First-principles data

Calculations on monoclinic AgF2O6S2 (P21/c) with r2SCAN+rVV10 yield a volume of the conventional unit cell (44 atoms) of 627.4 Å³.
With r²SCAN, we obtain for orthorhombic BaCaSi (Pnma) a volume of the conventional unit cell of 396.8 Å³ and a number of formula units Z of 4.